Computed values

Crystal, Functional, Remark, Allen-Feldman thermal conductivity at room temperature [W m⁻¹ K⁻¹], Heat diffusivity at room temperature [mm²/s]
glassy GaGeAsSe (atomic ratio Ga:Ge:As:Se = 12:26:31:31), r2SCAN+rVV10, a learned potential made the glass; this method failed its lab check; its conductivities tend to be low, 0.207, 0.137